Computed values

1. monoclinic HfO2 (P21/c), Si–Al defect pair (Si_{Hf}–Al_{Hf}): PBE0 (remark: the host may rearrange around Al_Hf–Si_Hf(+2); the host may rearrange around Al_Hf(+1)) binding energy (positive if they attract) (Al_Hf(+1) + Si_Hf(+1) → Al_Hf–Si_Hf(+2)) 0.71 eV
2. ordered Hf0.5Zr0.5O2 (Pc), vacancy–Ta defect pair (V_{Zr}–Ta_{Hf}), ordered arrangement of the alloy atoms: HSE06 (remark: the host may rearrange around Ta_Hf–v_Zr(0); Ta_Hf–v_Zr can rearrange into a lower defect; v_Zr(0) can rearrange into a lower defect; the host may rearrange around v_Zr(0); v_Zr can rearrange into a lower defect) binding energy (positive if they attract) (between neutral defects) 3.62 eV